First-principles data

In₄As₃P (P4̄3m), Si dopant on a P site (SiP), 1 out of 4 by DFT-PBE (remark: doubtful) -> net magnetic moment of the simulation cell (spin only) 0.431 Bohr magnetons, largest on-site spin moment 0.027 Bohr magnetons
CsRb2BiF6 (R3) by DFT-HSE06 -> theoretical minimum direct band gap 6.23 eV
LiPd₇ intermetallic (Fm3̄m) by DFT-PBEsol -> electron-phonon coupling parameter 0.325, electron mean free path at room temperature 6.815 nm
rock-salt magnesium sulphide, uniaxially strained by +3% along [110] by DFT-r2SCAN -> strain energy per atom 6.537 meV atom⁻¹, uniaxial tensile stress (negative in compression) 3.902 GPa
MgZnO2 (R3m), +2.4% biaxial strain in the (0001) plane by r2SCAN+D3(BJ)-ATM -> static dielectric constant 7.4
sodium indium telluride NaInTe₂ (I4/mcm), element: Na by r2SCAN, harmonic -> r2SCAN frequency of the lowest optical mode at Γ (negative values denote imaginary frequencies) 35 cm-1, highest optical phonon frequency at the Gamma point calculated with r2SCAN without LO/TO splitting 191 cm-1, lowest cell-doubling phonon frequency (r2SCAN, negative if imaginary) 23 cm-1, wavenumber of the largest imaginary mode at the r²SCAN level (written as negative, 0 if absent) 0 cm-1, highest frequency in the r²SCAN phonon dispersion 197 cm-1, mean phonon wavenumber at the r²SCAN level 92 cm-1
FeInN2 (Pna21) by r2SCANh -> r²SCANh bandgap E_g 1.89 eV, difference between the direct and fundamental band gaps (r2SCANh) 0.20 eV
AlBP₂ (P4̄m2) by DFT-PBEsol -> highest phonon frequency at q = 0 for the cell used in the calculation 665.8 cm-1
CaNbO3(OH) (Pc) by DFT-r2SCAN -> piezoelectric d coefficient for hydrostatic loading 9.0 pC/N, largest shear piezoelectric strain constant 60.4 pC/N, maximum thickness-shear electromechanical coupling coefficient k² 34.3 %
MgZn3Te4 (I-42m) by r2SCAN+rVV10 -> average volume per atom 29.4 A^3/atom
tantalum molybdenum antimonide Ta₄MoSb₂ (I4/mmm) by DFT-r2SCAN -> crystallographic density D_x 13.63 g/cm³, E_coh 6.04 eV/atom, electronic density of states at the Fermi level N(E_F) 0.61 per eV per atom
monocelsian (barium aluminum silicate) by DFT-r2SCAN (remark: without LO-TO splitting) -> highest optical phonon frequency at Γ 1103 cm-1